Simulation summary

At the r²SCAN+rVV10 level, Cu (111) bonded to Ta2B (101) shows an interfacial cleavage energy of 4.04 J/m^2, a work of adhesion W_ad (at most 2γ_metal) of 3.71 J/m^2, an equilibrium wetting angle θ_eq of 0 degrees and an interfacial spacing d of 1.79 Å.
According to r²SCAN+rVV10, cubic LaTe (100) on top of hexagonal WB2 (0001) has a work of separation (WoS) of 2.23 J/m^2, a shortest nearest-neighbour distance across the interface of 2.61 Å and a work function difference (LaTe minus WB2) of -3.61 eV.
At the r²SCAN+rVV10 level, Pna21 ZnSiN2(010) on R-3c Ga2O3(01-12) shows a work of separation (WoS) of 3.44 J/m^2, a shortest nearest-neighbour distance across the interface of 1.69 Å and an interface dipole of 0.146 eV.
According to r²SCAN+rVV10, tetragonal InGaP2 (100) [zincblende (110)] on top of cubic ZrO2 (110) has a work of separation (WoS) of 0.915 J/m^2, a shortest nearest-neighbour distance across the interface of 1.82 Å and an interface dipole of 2.53 eV.
At the r²SCAN+rVV10 level, tetragonal CaMoO4 (001) on top of cubic FeS2 (100) shows a work of separation (WoS) of 1.37 J/m^2, a shortest nearest-neighbour distance across the interface of 2.05 Å and an interface dipole of -0.294 eV.
According to r²SCAN+rVV10, rhombohedral Bi2Te2Se (0001) on top of rhombohedral Bi2Te2S (0001) has a work of separation (WoS) of 0.298 J/m^2, a shortest nearest-neighbour distance across the interface of 3.87 Å and an interface dipole of -0.00352 eV.
At the r²SCAN+rVV10 level, tetragonal Sn (110) on top of hexagonal NbSi2 (0001) shows a work of separation (WoS) of 2.08 J/m^2, a shortest nearest-neighbour distance across the interface of 2.68 Å and a work function difference (Sn minus NbSi2) of 0.442 eV.
According to r²SCAN+rVV10, I4/m Ga2Te5(101) on Cc Cu2SiSe3(010) has a work of separation (WoS) of 0.73 J/m^2, a shortest nearest-neighbour distance across the interface of 2.46 Å and an interface dipole of -0.49 eV.
At the r²SCAN+rVV10 level, TiAl(101) on B-ended HfB2(0001) (aluminium diboride structure) shows an interfacial cleavage energy of 5.30 J/m^2, a work of adhesion W_ad (at most 2γ_metal) of 4.09 J/m^2, an equilibrium wetting angle θ_eq of 0 degrees and an interfacial spacing d of 1.85 Å.
According to r²SCAN+rVV10, P4/mcc NbTe4(100) on R-3m Sr2NBr(0001) (remark: this method failed a lab check: work of separation) has a work of separation (WoS) of 0.16 J/m^2.
At the r²SCAN+rVV10 level, cubic AcH2 (110) on top of tetragonal Cr5B3 (101) shows a work of separation (WoS) of 2.63 J/m^2, a shortest nearest-neighbour distance across the interface of 1.73 Å and a work function difference (AcH2 minus Cr5B3) of -2.53 eV.
At the r²SCAN+rVV10 level, D88 Ti5Si3 (10-10) on top of cubic LaNi2 (110) shows a work of separation (WoS) of 3.96 J/m^2, a shortest nearest-neighbour distance across the interface of 2.21 Å and a work function difference (Ti5Si3 minus LaNi2) of 1.02 eV.
According to r²SCAN+rVV10, rhombohedral Ga2O3 (01-12) on top of orthorhombic MgSiN2 (010) has a work of separation (WoS) of 3.45 J/m^2, a shortest nearest-neighbour distance across the interface of 1.68 Å and an interface dipole of 0.736 eV.
At the r²SCAN+rVV10 level, 1T-PtTe2 (0001) on top of orthorhombic ZrSi (001) shows a work of separation (WoS) of 1.23 J/m^2, a shortest nearest-neighbour distance across the interface of 2.81 Å and a work function difference (PtTe2 minus ZrSi) of 0.87 eV.
At the r²SCAN+rVV10 level, rutile-type RuO2 (110) on top of orthorhombic CaSc2O4 (001) (remark: this method failed a lab check: work of separation) shows a work of separation (WoS) of 0.98 J/m^2.
At the r²SCAN+rVV10 level, cubic CdS (100) on top of tetragonal SrTiN2 (001) shows a work of separation (WoS) of 0.870 J/m^2, a shortest nearest-neighbour distance across the interface of 2.19 Å and an interface dipole of 1.81 eV.
At the r²SCAN+rVV10 level, cubic GaAs (111)A on top of rhombohedral RbSmO2 (10-14), fit 2 shows a work of separation (WoS) of 0.867 J/m^2, a shortest nearest-neighbour distance across the interface of 1.95 Å and an interface dipole of 2.72 eV.
At the r²SCAN+rVV10 level, cubic Ba2MgWO6 (100) on top of cubic BaTe (100) shows a work of separation (WoS) of 0.587 J/m^2, a shortest nearest-neighbour distance across the interface of 2.79 Å and an interface dipole of -0.0976 eV.
According to r²SCAN+rVV10, Bi(0001) on Ru-ended RuSi(111) (caesium chloride structure) has an interfacial cleavage energy of 1.93 J/m^2, an equilibrium wetting angle θ_eq of 0 degrees and an interfacial spacing d of 1.42 Å.
At the r²SCAN+rVV10 level, I4/mmm NbPd3(112) on Pnma GdAlO3(001) (remark: this method failed a lab check: work of separation) shows a work of separation (WoS) of 2.01 J/m^2.
At the r²SCAN+rVV10 level, cubic SrO (100) on top of cubic Y2Ti2O7 (100) shows a work of separation (WoS) of 0.715 J/m^2, a shortest nearest-neighbour distance across the interface of 2.20 Å and an interface dipole of -1.51 eV.
At the r²SCAN+rVV10 level, ζ-Fe2N-type W2C (101) on top of hexagonal MnTe (0001) (remark: this method failed a lab check: work of separation) shows a work of separation (WoS) of 2.03 J/m^2.
At the r²SCAN+rVV10 level, γ-Ca2GeO4 (100) on top of hexagonal BN (0001) shows a work of separation (WoS) of 0.386 J/m^2, a shortest nearest-neighbour distance across the interface of 2.83 Å and an interface dipole of 0.0347 eV.
According to r²SCAN+rVV10, orthorhombic LaLuO3 (001) on top of Nowotny–Juza LiZnN (110) has a work of separation (WoS) of 1.97 J/m^2, a shortest nearest-neighbour distance across the interface of 1.81 Å and an interface dipole of -0.48 eV.
According to r²SCAN+rVV10, Im-3m W(100) on Imm2 SrSi6N8(100), fit 3 (remark: this method failed a lab check: work of separation) has a work of separation (WoS) of 3.68 J/m^2.
At the r²SCAN+rVV10 level, I4/mmm WSi2(001) on Cmcm CaSO4(010) (remark: this method failed a lab check: work of separation) shows a work of separation (WoS) of 0.42 J/m^2.
At the r²SCAN+rVV10 level, hexagonal MoS2 (0001) on top of cubic PbSe (111) shows a work of separation (WoS) of 0.28 J/m^2, a shortest nearest-neighbour distance across the interface of 3.23 Å and an interface dipole of 0.78 eV.
At the r²SCAN+rVV10 level, Fm-3m Au(100) on P63/mmc YSF(0001), fit 4 (remark: this method failed a lab check: work of separation) shows a work of separation (WoS) of 0.367 J/m^2.
According to r²SCAN+rVV10, monoclinic Ta2O5 (100) on top of tetragonal MgF2 (110) has a work of separation (WoS) of 0.97 J/m^2, a shortest nearest-neighbour distance across the interface of 2.01 Å and an interface dipole of -0.21 eV.
According to r²SCAN+rVV10, Fm-3m PbS(100) on I-42m Cu2HgSiTe4(001) has a work of separation (WoS) of 0.552 J/m^2, a shortest nearest-neighbour distance across the interface of 2.26 Å and an interface dipole of -0.617 eV.
At the r²SCAN+rVV10 level, hexagonal V2AlC (0001) on top of 413 MAX phase AlTi4N3 (0001) shows a work of separation (WoS) of 5.69 J/m^2, a shortest nearest-neighbour distance across the interface of 2.88 Å and a work function difference (V2AlC minus AlTi4N3) of -0.0969 eV.
According to r²SCAN+rVV10, B1 LiF (100) on top of hexagonal CdS (10-10) has a work of separation (WoS) of 0.25 J/m^2, a shortest nearest-neighbour distance across the interface of 2.43 Å and an interface dipole of -1.09 eV.